Computed values

r2SCAN meta-GGA gives OOs2SnTi3 (space group Fd-3m, no. 227) a volume per atom of 14.6 A^3/atom.